Calculated properties

O$_{9}$P$_{2}$Sr$_{2}$Ti in Cc, No. 9, Sr$_{\mathrm{i}}$ by r2SCAN with HSE06 band edges (remark: further charges may be stable) => unpaired electron count at charge +2 0.00, unpaired electron count at charge +1 1